Compound & Space group & Method & Result \\
\hline
tetragonal AgGa$_6$Sn & P4/mmm & r2SCAN & conventional cell volume (Z = 1) 152.2 Å³; volume per atom 19.03 Å³ \\
Mn3AlAs3 & Cm & r2SCAN+rVV10 & unit cell volume 2863 Å³; number of atoms in the cell 154 \\
HfTi2O6 & C222 & SevenNet-l3i5 (machine-learned potential) & cell volume V (Z = 2) 391.1 Å³ \\
monoclinic In$_6$S$_7$ & P2$_1$/m & B3LYP & cell volume V (26 atoms) 656.0 Å³ \\